At the r2SCAN meta-GGA level, the dilute limit of Cu doping in MoRe<sub>4</sub>C<sub>3</sub> in P-6m2 shows a heat of solution of Cu of 2.81 eV, a heat of solution of Cu at saturation of 2.81 eV, a change of volume by one atom of Cu of -1.0 Å³ and an excess of the heat at saturation over that from the element of 0.00 eV.
According to r2SCAN meta-GGA, Mg<sub>5</sub>ZrPd<sub>6</sub> in Immm has a bulk modulus of 108 GPa.
According to r2SCAN with HSE06 band edges, CuTi in contact with amorphous ZrO<sub>2</sub> (remark: a learned potential made the glass; doubtful) has a hole barrier of 4.12 eV.
At the r2SCAN meta-GGA level, Gd<sub>3</sub>Cu<sub>4</sub>Sn<sub>4</sub> in Immm shows a mean interband ε2 from 800 to 2500 nm of 22.
At the PBEsol+SOC level, P<sub>O</sub> (site 2 of 2) in m-lanthanum orthoniobate (on 1 of 16 sublattice sites) shows a net spin moment of the cell of 0.997 μB, a largest spin moment on one atom of 0.267 μB and a largest orbital moment on one atom, in size of 0.001 μB.
At the DFT-LDA level, In<sub>2</sub>Cu<sub>2</sub>BiSb in P-4m2 (under 1 GPa) (remark: doubtful: the k-mesh, or the interpolation on it, may be too coarse) shows a density of states within about 0.2 eV of the Fermi level of 0.478 states/eV per atom.
According to r2SCAN+rVV10, C<sub>12</sub>H<sub>10</sub>CoN<sub>4</sub>O<sub>6</sub>V<sub>2</sub> in P-1 has a mean spins with what they induce (Co) of 3 μB.
At the r2SCAN+U level, neutral V<sub>O</sub> in Na<sub>2</sub>NiSiO<sub>4</sub> in Pc shows a change of the net moment by a vacancy of 0.00 μB.
According to r2SCAN+rVV10, Sr<sub>2</sub>PdAuSb<sub>2</sub> in P-6m2 has a width of hyperbolic range of 0.31 eV and a mean interband ε2 from 800 to 2500 nm of 10.
At the SevenNet-l3i5 (machine-learned potential) level, Ba<sub>6</sub>ZrO<sub>8</sub> in Fm-3m shows a longitudinal speed of sound in a polycrystal of 4.821 km/s, a transverse speed of sound in a polycrystal of 2.723 km/s and an elastic Debye temperature of 323.5 K.
At the r2SCAN meta-GGA level, Nb2Fe3Zn in P63/mmc (remark: metallic, and in good metals electrons carry most of the heat) shows a bulk over shear modulus of 2.21, a longitudinal sound speed of 5.64 km/s, a transverse sound speed of 2.99 km/s, a mean sound speed of 3.34 km/s, a Debye temperature of 415 K and a minimum lattice thermal conductivity of 1.1 W/(m K).
According to HSE06+SOC, Si<sub>2</sub>Te in Cmcm has a undoped Seebeck coefficient (c, 300 K) of -195 μV/K, a undoped Seebeck coefficient (c, 600 K) of -173 μV/K and a undoped Seebeck coefficient (c, 900 K) of -207 μV/K.